DFT results

We ran r2SCAN on Ag1 F24 Ga4 K2 Mg4 N1 O1 (Pm) and found that its bulk modulus is 50 GPa.